Simulation summary

BaLa2O4 in Pnma, Zr on La's site, site 4c at 0.07 0.25 0.89, in the growth that favours it most; r2SCAN with HSE06 band edges (remark: further charges may be stable); defect formation energy of the +1 charge state for EF at the valence band edge: -3.10 eV; defect formation energy of the 0 charge state for EF at the valence band edge: 1.44 eV
TlNdS2 in R-3m, rhombohedral, terbium substitutional on neodymium (TbNd), in the growth that favours it most; r2SCAN+rVV10 with HSE06 band edges; defect formation energy of the 0 charge state for EF at the valence band edge: 0.04 eV